First-principles data

r²SCAN+rVV10 gives amorphous Al60Si22Ti18 oxide (remark: a learned potential made the glass; this method failed its lab check; its conductivities tend to be low) a Allen-Feldman thermal conductivity (100 K) of 0.504 W/(m K), a Allen-Feldman thermal conductivity (150 K) of 0.758 W/(m K), a Allen-Feldman thermal conductivity (200 K) of 0.948 W/(m K), a Allen-Feldman thermal conductivity (250 K) of 1.09 W/(m K), a Allen-Feldman thermal conductivity (400 K) of 1.32 W/(m K) and a Allen-Feldman thermal conductivity (500 K) of 1.40 W/(m K).

r²SCAN+rVV10 gives amorphous Hf<sub>0.57</sub>Zr<sub>0.23</sub>Ta<sub>0.15</sub>Si<sub>0.05</sub>O<sub>2.08</sub> (remark: a learned potential made the glass; this method failed its lab check; its conductivities tend to be low) a Allen-Feldman thermal conductivity (100 K) of 0.409 W/(m K), a Allen-Feldman thermal conductivity (150 K) of 0.571 W/(m K), a Allen-Feldman thermal conductivity (200 K) of 0.694 W/(m K), a Allen-Feldman thermal conductivity (250 K) of 0.784 W/(m K), a Allen-Feldman thermal conductivity (400 K) of 0.930 W/(m K) and a Allen-Feldman thermal conductivity (500 K) of 0.976 W/(m K).

r²SCAN+rVV10 predicts that amorphous Pb46Ga40Te14 oxide (remark: a learned potential made the glass; this method failed its lab check; its conductivities tend to be low) has a Allen-Feldman thermal conductivity (100 K) of 0.240 W/(m K), a Allen-Feldman thermal conductivity (150 K) of 0.300 W/(m K), a Allen-Feldman thermal conductivity (200 K) of 0.341 W/(m K), a Allen-Feldman thermal conductivity (250 K) of 0.369 W/(m K), a Allen-Feldman thermal conductivity (400 K) of 0.413 W/(m K) and a Allen-Feldman thermal conductivity (500 K) of 0.426 W/(m K).

r²SCAN+rVV10 gives amorphous Sn46Ga34In20 oxide (remark: a learned potential made the glass; this method failed its lab check; its conductivities tend to be low) a Allen-Feldman thermal conductivity (600 K) of 0.938 W/(m K).

r²SCAN+rVV10 predicts that amorphous As36Ga6Te58 (remark: a learned potential made the glass; this method failed its lab check; its conductivities tend to be low) has a Allen-Feldman thermal conductivity (600 K) of 0.140 W/(m K).

r²SCAN+rVV10 predicts that amorphous As<sub>0.44</sub>Se<sub>0.36</sub>Si<sub>0.2</sub> (remark: a learned potential made the glass; this method failed its lab check; its conductivities tend to be low) has a Allen-Feldman thermal conductivity (100 K) of 0.126 W/(m K), a Allen-Feldman thermal conductivity (150 K) of 0.135 W/(m K), a Allen-Feldman thermal conductivity (200 K) of 0.140 W/(m K), a Allen-Feldman thermal conductivity (250 K) of 0.142 W/(m K), a Allen-Feldman thermal conductivity (400 K) of 0.146 W/(m K) and a Allen-Feldman thermal conductivity (500 K) of 0.147 W/(m K).

r²SCAN+rVV10 predicts that amorphous S<sub>0.5</sub>Te<sub>0.37</sub>Ge<sub>0.13</sub> (remark: a learned potential made the glass; this method failed its lab check; its conductivities tend to be low) has a Allen-Feldman thermal conductivity (600 K) of 0.132 W/(m K).

r²SCAN+rVV10 gives amorphous Al46K25Si16Sr13 oxide (remark: a learned potential made the glass; this method failed its lab check; its conductivities tend to be low) a Allen-Feldman thermal conductivity (600 K) of 0.808 W/(m K).

r²SCAN+rVV10 gives amorphous La61Y39 oxide (remark: a learned potential made the glass; this method failed its lab check; its conductivities tend to be low) a Allen-Feldman thermal conductivity (100 K) of 0.435 W/(m K), a Allen-Feldman thermal conductivity (150 K) of 0.569 W/(m K), a Allen-Feldman thermal conductivity (200 K) of 0.652 W/(m K), a Allen-Feldman thermal conductivity (250 K) of 0.704 W/(m K), a Allen-Feldman thermal conductivity (400 K) of 0.777 W/(m K) and a Allen-Feldman thermal conductivity (500 K) of 0.797 W/(m K).

r²SCAN+rVV10 gives amorphous Se-P-Te (10 at.% P and 10 at.% Te, balance Se) (remark: a learned potential made the glass; this method failed its lab check; its conductivities tend to be low) a Allen-Feldman thermal conductivity (600 K) of 0.133 W/(m K).

r²SCAN+rVV10 gives a-Al2O3-MgO-GeO2-SiO2 (molar ratio 43.9:24.5:20.1:11.5) (remark: a learned potential made the glass; this method failed its lab check; its conductivities tend to be low) a Allen-Feldman thermal conductivity (600 K) of 1.51 W/(m K).

r²SCAN+rVV10 predicts that amorphous Ge23Sn14Te32Se31 (remark: a learned potential made the glass; this method failed its lab check; its conductivities tend to be low) has a Allen-Feldman thermal conductivity (600 K) of 0.151 W/(m K).

r²SCAN+rVV10 predicts that amorphous Ti<sub>0.67</sub>Nb<sub>0.27</sub>Ta<sub>0.06</sub>O<sub>2.17</sub> (remark: a learned potential made the glass; this method failed its lab check; its conductivities tend to be low) has a Allen-Feldman thermal conductivity (600 K) of 1.19 W/(m K).

r²SCAN+rVV10 gives amorphous Te<sub>0.69</sub>As<sub>0.2</sub>Sb<sub>0.11</sub> (remark: a learned potential made the glass; this method failed its lab check; its conductivities tend to be low) a Allen-Feldman thermal conductivity (100 K) of 0.133 W/(m K), a Allen-Feldman thermal conductivity (150 K) of 0.137 W/(m K), a Allen-Feldman thermal conductivity (200 K) of 0.139 W/(m K), a Allen-Feldman thermal conductivity (250 K) of 0.140 W/(m K), a Allen-Feldman thermal conductivity (400 K) of 0.141 W/(m K) and a Allen-Feldman thermal conductivity (500 K) of 0.141 W/(m K).

r²SCAN+rVV10 gives amorphous Si87Mg13 oxynitride with 66% N (remark: a learned potential made the glass; this method failed its lab check; its conductivities tend to be low) a Allen-Feldman thermal conductivity (100 K) of 0.482 W/(m K), a Allen-Feldman thermal conductivity (150 K) of 0.761 W/(m K), a Allen-Feldman thermal conductivity (200 K) of 0.972 W/(m K), a Allen-Feldman thermal conductivity (250 K) of 1.13 W/(m K), a Allen-Feldman thermal conductivity (400 K) of 1.40 W/(m K) and a Allen-Feldman thermal conductivity (500 K) of 1.50 W/(m K).

r²SCAN+rVV10 gives amorphous Sn<sub>0.66</sub>Si<sub>0.27</sub>Zn<sub>0.07</sub>O<sub>1.93</sub> (remark: a learned potential made the glass; this method failed its lab check; its conductivities tend to be low) a Allen-Feldman thermal conductivity (100 K) of 0.369 W/(m K), a Allen-Feldman thermal conductivity (150 K) of 0.483 W/(m K), a Allen-Feldman thermal conductivity (200 K) of 0.558 W/(m K), a Allen-Feldman thermal conductivity (250 K) of 0.610 W/(m K), a Allen-Feldman thermal conductivity (400 K) of 0.694 W/(m K) and a Allen-Feldman thermal conductivity (500 K) of 0.720 W/(m K).

r²SCAN+rVV10 gives amorphous Sn<sub>0.38</sub>Zn<sub>0.34</sub>Ga<sub>0.28</sub>O<sub>1.52</sub> (remark: a learned potential made the glass; this method failed its lab check; its conductivities tend to be low) a Allen-Feldman thermal conductivity (100 K) of 0.462 W/(m K), a Allen-Feldman thermal conductivity (150 K) of 0.612 W/(m K), a Allen-Feldman thermal conductivity (200 K) of 0.712 W/(m K), a Allen-Feldman thermal conductivity (250 K) of 0.782 W/(m K), a Allen-Feldman thermal conductivity (400 K) of 0.889 W/(m K) and a Allen-Feldman thermal conductivity (500 K) of 0.922 W/(m K).

r²SCAN+rVV10 predicts that amorphous Ta<sub>0.52</sub>Y<sub>0.37</sub>Si<sub>0.11</sub>O<sub>2.08</sub> (remark: a learned potential made the glass; this method failed its lab check; its conductivities tend to be low) has a Allen-Feldman thermal conductivity (100 K) of 0.384 W/(m K), a Allen-Feldman thermal conductivity (150 K) of 0.518 W/(m K), a Allen-Feldman thermal conductivity (200 K) of 0.614 W/(m K), a Allen-Feldman thermal conductivity (250 K) of 0.684 W/(m K), a Allen-Feldman thermal conductivity (400 K) of 0.800 W/(m K) and a Allen-Feldman thermal conductivity (500 K) of 0.837 W/(m K).

r²SCAN+rVV10 predicts that amorphous Zr64Ta36 oxide (remark: a learned potential made the glass; this method failed its lab check; its conductivities tend to be low) has a Allen-Feldman thermal conductivity (600 K) of 1.05 W/(m K).

r²SCAN+rVV10 gives amorphous Hf57Al23Mg20 oxide (remark: a learned potential made the glass; this method failed its lab check; its conductivities tend to be low) a Allen-Feldman thermal conductivity (600 K) of 1.04 W/(m K).

r²SCAN+rVV10 gives amorphous Hf37La31Al25Si7 oxide (remark: a learned potential made the glass; this method failed its lab check; its conductivities tend to be low) a Allen-Feldman thermal conductivity (600 K) of 0.864 W/(m K).

r²SCAN+rVV10 gives amorphous Sn<sub>0.57</sub>Al<sub>0.35</sub>Zn<sub>0.08</sub>O<sub>1.75</sub> (remark: a learned potential made the glass; this method failed its lab check; its conductivities tend to be low) a Allen-Feldman thermal conductivity (100 K) of 0.419 W/(m K), a Allen-Feldman thermal conductivity (150 K) of 0.589 W/(m K), a Allen-Feldman thermal conductivity (200 K) of 0.715 W/(m K), a Allen-Feldman thermal conductivity (250 K) of 0.806 W/(m K), a Allen-Feldman thermal conductivity (400 K) of 0.956 W/(m K) and a Allen-Feldman thermal conductivity (500 K) of 1.00 W/(m K).

r²SCAN+rVV10 gives amorphous La<sub>0.56</sub>Sr<sub>0.19</sub>Zr<sub>0.17</sub>Ti<sub>0.08</sub>O<sub>1.53</sub> (remark: a learned potential made the glass; this method failed its lab check; its conductivities tend to be low) a Allen-Feldman thermal conductivity (100 K) of 0.430 W/(m K), a Allen-Feldman thermal conductivity (150 K) of 0.563 W/(m K), a Allen-Feldman thermal conductivity (200 K) of 0.650 W/(m K), a Allen-Feldman thermal conductivity (250 K) of 0.707 W/(m K), a Allen-Feldman thermal conductivity (400 K) of 0.791 W/(m K) and a Allen-Feldman thermal conductivity (500 K) of 0.815 W/(m K).

r²SCAN+rVV10 predicts that amorphous Ge30Sb10Se60 (remark: a learned potential made the glass; this method failed its lab check; its conductivities tend to be low) has a Allen-Feldman thermal conductivity (100 K) of 0.151 W/(m K), a Allen-Feldman thermal conductivity (150 K) of 0.161 W/(m K), a Allen-Feldman thermal conductivity (200 K) of 0.166 W/(m K), a Allen-Feldman thermal conductivity (250 K) of 0.168 W/(m K), a Allen-Feldman thermal conductivity (400 K) of 0.170 W/(m K) and a Allen-Feldman thermal conductivity (500 K) of 0.171 W/(m K).

r²SCAN+rVV10 gives amorphous Sn62Zn24Hf14 oxide (remark: a learned potential made the glass; this method failed its lab check; its conductivities tend to be low) a Allen-Feldman thermal conductivity (600 K) of 0.927 W/(m K).

r²SCAN+rVV10 predicts that amorphous Sb20Si16Se64 (remark: a learned potential made the glass; this method failed its lab check; its conductivities tend to be low) has a Allen-Feldman thermal conductivity (600 K) of 0.146 W/(m K).

r²SCAN+rVV10 predicts that amorphous GaInZnO<sub>x</sub> (Ga:In:Zn = 36:32:32) (remark: a learned potential made the glass; this method failed its lab check; its conductivities tend to be low) has a Allen-Feldman thermal conductivity (600 K) of 0.863 W/(m K).

r²SCAN+rVV10 predicts that amorphous Ta<sub>0.6</sub>Si<sub>0.4</sub>O<sub>2.3</sub> (remark: a learned potential made the glass; this method failed its lab check; its conductivities tend to be low) has a Allen-Feldman thermal conductivity (600 K) of 0.756 W/(m K).

r²SCAN+rVV10 gives amorphous Hf<sub>0.53</sub>Zr<sub>0.34</sub>Ti<sub>0.13</sub>O<sub>x</sub> (remark: a learned potential made the glass; this method failed its lab check; its conductivities tend to be low) a Allen-Feldman thermal conductivity (600 K) of 1.06 W/(m K).

r²SCAN+rVV10 predicts that amorphous In77Sn23 oxide (remark: a learned potential made the glass; this method failed its lab check; its conductivities tend to be low) has a Allen-Feldman thermal conductivity (600 K) of 0.872 W/(m K).

r²SCAN+rVV10 gives amorphous Si23As11Se58Te8 (remark: a learned potential made the glass; this method failed its lab check; its conductivities tend to be low) a Allen-Feldman thermal conductivity (600 K) of 0.134 W/(m K).

r²SCAN+rVV10 predicts that amorphous Ge50Ta50 oxide (remark: a learned potential made the glass; this method failed its lab check; its conductivities tend to be low) has a Allen-Feldman thermal conductivity (600 K) of 0.709 W/(m K).